Computed values

| Crystal | Space group | Functional | Result |
|---|---|---|---|
| La6CoSn2 | Fm-3m | r²SCAN | imaginary part of the dielectric constant due to interband transitions at 0.5 eV 70; imaginary part of the dielectric constant due to interband transitions at 0.75 eV 56; imaginary part of the dielectric constant due to interband transitions at 1 eV 29; imaginary part of the dielectric constant due to interband transitions at 1.25 eV 29; imaginary part of the dielectric constant due to interband transitions at 1.5 eV 21; imaginary part of the dielectric constant due to interband transitions at 2 eV 16 |
| PtCu$_4$Au$_5$ | #123 | r²SCAN | imaginary part of the dielectric constant due to interband transitions at 3 eV 7.9; imaginary part of the dielectric constant due to interband transitions at 5 eV 4.9 |
| YRhPt$_4$ | #65 | r²SCAN | imaginary part of the dielectric constant due to interband transitions at 0.5 eV 108; imaginary part of the dielectric constant due to interband transitions at 0.75 eV 71; imaginary part of the dielectric constant due to interband transitions at 1 eV 62; imaginary part of the dielectric constant due to interband transitions at 1.25 eV 38; imaginary part of the dielectric constant due to interband transitions at 1.5 eV 32; imaginary part of the dielectric constant due to interband transitions at 2 eV 21 |
| V3Rh | Pm-3n | r²SCAN | imaginary part of the dielectric constant due to interband transitions at 0.5 eV 96; imaginary part of the dielectric constant due to interband transitions at 0.75 eV 94; imaginary part of the dielectric constant due to interband transitions at 1 eV 53; imaginary part of the dielectric constant due to interband transitions at 1.25 eV 55; imaginary part of the dielectric constant due to interband transitions at 1.5 eV 64; imaginary part of the dielectric constant due to interband transitions at 2 eV 39 |
| CaV$_2$As$_2$ | #139 | r²SCAN | imaginary part of the dielectric constant due to interband transitions at 0.5 eV 19; imaginary part of the dielectric constant due to interband transitions at 0.75 eV 15; imaginary part of the dielectric constant due to interband transitions at 1 eV 24; imaginary part of the dielectric constant due to interband transitions at 1.25 eV 15; imaginary part of the dielectric constant due to interband transitions at 1.5 eV 13; imaginary part of the dielectric constant due to interband transitions at 2 eV 13 |
| Ba$_2$PdAg$_3$ | #69 | r²SCAN | imaginary part of the dielectric constant due to interband transitions at 0.5 eV 11; imaginary part of the dielectric constant due to interband transitions at 0.75 eV 12; imaginary part of the dielectric constant due to interband transitions at 1 eV 15; imaginary part of the dielectric constant due to interband transitions at 1.25 eV 19; imaginary part of the dielectric constant due to interband transitions at 1.5 eV 17; imaginary part of the dielectric constant due to interband transitions at 2 eV 12 |
| Ta$_{14}$NbSn | #65 | r²SCAN | imaginary part of the dielectric constant due to interband transitions at 3 eV 15; imaginary part of the dielectric constant due to interband transitions at 5 eV 15 |
| LaNi$_2$In$_5$ | #71 | r²SCAN | imaginary part of the dielectric constant due to interband transitions at 3 eV 18; imaginary part of the dielectric constant due to interband transitions at 5 eV 8.4 |
| TiTaSe4 | P2/m | r2SCAN+rVV10 | imaginary part of the dielectric constant due to interband transitions at 0.5 eV 17; imaginary part of the dielectric constant due to interband transitions at 0.75 eV 12; imaginary part of the dielectric constant due to interband transitions at 1 eV 12; imaginary part of the dielectric constant due to interband transitions at 1.25 eV 13; imaginary part of the dielectric constant due to interband transitions at 1.5 eV 13; imaginary part of the dielectric constant due to interband transitions at 2 eV 6.7 |
| Ti$_2$Rh$_3$Zn | #123 | r²SCAN | imaginary part of the dielectric constant due to interband transitions at 0.5 eV 61; imaginary part of the dielectric constant due to interband transitions at 0.75 eV 33; imaginary part of the dielectric constant due to interband transitions at 1 eV 26; imaginary part of the dielectric constant due to interband transitions at 1.25 eV 25; imaginary part of the dielectric constant due to interband transitions at 1.5 eV 22; imaginary part of the dielectric constant due to interband transitions at 2 eV 17 |
| SrAg$_5$ | #191 | r²SCAN | imaginary part of the dielectric constant due to interband transitions at 0.5 eV 23; imaginary part of the dielectric constant due to interband transitions at 0.75 eV 17; imaginary part of the dielectric constant due to interband transitions at 1 eV 18; imaginary part of the dielectric constant due to interband transitions at 1.25 eV 17; imaginary part of the dielectric constant due to interband transitions at 1.5 eV 15; imaginary part of the dielectric constant due to interband transitions at 2 eV 5.5 |
| alpha-ZrPt | - | r²SCAN | imaginary part of the dielectric constant due to interband transitions at 0.5 eV 55; imaginary part of the dielectric constant due to interband transitions at 0.75 eV 54; imaginary part of the dielectric constant due to interband transitions at 1 eV 43; imaginary part of the dielectric constant due to interband transitions at 1.25 eV 30; imaginary part of the dielectric constant due to interband transitions at 1.5 eV 24; imaginary part of the dielectric constant due to interband transitions at 2 eV 16 |
| Eu2O2S | P-3m1 | r²SCAN | imaginary part of the dielectric constant due to interband transitions at 0.5 eV 13; imaginary part of the dielectric constant due to interband transitions at 0.75 eV 7.1; imaginary part of the dielectric constant due to interband transitions at 1 eV 5.3; imaginary part of the dielectric constant due to interband transitions at 1.25 eV 2.7; imaginary part of the dielectric constant due to interband transitions at 1.5 eV 1.4; imaginary part of the dielectric constant due to interband transitions at 2 eV 1.9 |
| ScRh$_4$ | #87 | r²SCAN | imaginary part of the dielectric constant due to interband transitions at 3 eV 17; imaginary part of the dielectric constant due to interband transitions at 5 eV 8.5 |
| LaScNi$_2$Ga$_2$ | #164 | r²SCAN | imaginary part of the dielectric constant due to interband transitions at 0.5 eV 82; imaginary part of the dielectric constant due to interband transitions at 0.75 eV 41; imaginary part of the dielectric constant due to interband transitions at 1 eV 32; imaginary part of the dielectric constant due to interband transitions at 1.25 eV 22; imaginary part of the dielectric constant due to interband transitions at 1.5 eV 23; imaginary part of the dielectric constant due to interband transitions at 2 eV 12 |
| Ca$_8$Pt$_2$Bi | #12 | r²SCAN | imaginary part of the dielectric constant due to interband transitions at 0.5 eV 37; imaginary part of the dielectric constant due to interband transitions at 0.75 eV 38; imaginary part of the dielectric constant due to interband transitions at 1 eV 28; imaginary part of the dielectric constant due to interband transitions at 1.25 eV 23; imaginary part of the dielectric constant due to interband transitions at 1.5 eV 19; imaginary part of the dielectric constant due to interband transitions at 2 eV 9.9 |